DFT results

- Tb4FeCr3O12 in P-1, triclinic, element: Tb: harmonic phonons (r²SCAN+rVV10, with PBEsol+U's Born charges) RMS displacement of Tb along one axis at 0 K (r2SCAN) 0.0304 Å, RMS displacement of Tb along one axis at 298 K (r2SCAN) 0.063 Å